Computed values

compound	symmetry	method	remark	net moment [μB/formula unit]
LiZn3	P63/mmc	r²SCAN	-	0.00
BaBi2Ta2O9	Cmc21	r²SCAN	-	0.00
Ga3Al5Fe6	Pm, monoclinic	HSE06	another spin order may be lower	13.18
C14 Zn2Ti	-	HSE06	-	1.46
Ti3Fe4Ge6	P21/m	PBEsol	-	0.00
galaxite (manganese aluminate)	-	r²SCAN+rVV10	in its own antiferromagnetic order	0.00
Mn3TiO6	R3, rhombohedral	vdW-DF-cx	other calculations of this phase find no net moment	2.97
PbAl2S4	Cccm	r²SCAN	-	0.00
KRbCs3I5	P4mm, tetragonal	r²SCAN+rVV10	-	0.00
TiAgO2	C2/m, monoclinic	r²SCAN+U	-	0.0
SnBe7Te8	P3m1, trigonal	PBEsol	-	0.00
ZnBa3O4	R-3c, rhombohedral	HSE06	-	0.00
Co8Mn4Ge3Si	R-3m, rhombohedral	r²SCAN	-	20.04
Co2Ir3	I4/mmm, tetragonal	HSE06	another spin order may be lower	4.84
Cu4Ni2C	P-3m1, trigonal	r²SCAN	the magnetic order is undecided	0.00
XA-type CoFe2Si	-	r²SCAN	-	5.25
TlTbSe2	R-3m, rhombohedral	PBEsol	other calculations of this phase find no net moment	5.98
Ag3MnS4	I-42m, tetragonal	LDA	-	2.00
VSrBO4	Ccc2, orthorhombic	PBE+U	another spin order may be lower	2.00
Ni8PdPtFe2	Pm, monoclinic	revPBE	another spin order may be lower	11.64
wüstite (iron(II) oxide)	-	r²SCAN	other calculations of this phase find no net moment	4.00
CoFe4Li3O8	P-1, triclinic	r²SCAN	another spin order may be lower	3.60
ScTlOF2	P4/mmm, tetragonal	PBEsol	-	0.00
Mo3NTe3	R-3	r²SCAN	the magnetic order is undecided	0.96
AlGeTe3	P-31m	r²SCAN+rVV10	-	0.00
ZnCd2Au	Fm-3m, cubic	r²SCAN	-	0.00
ZnCN2	R-3m	r²SCAN	-	0.00
SmPd2Si2	I4/mmm	r²SCAN	4f moments left out	0.00
Cu6Ba2P5	I4/mmm, tetragonal	r²SCAN	-	0.00
CuNiC4N4	Cmcm, orthorhombic	rev-vdW-DF2+U	other calculations of this phase find no net moment	1.00
NbPdTe2	P21/c	r²SCAN+rVV10	-	0.00
CeSn3	Pm-3m	HSEsol	in its own antiferromagnetic order	0.00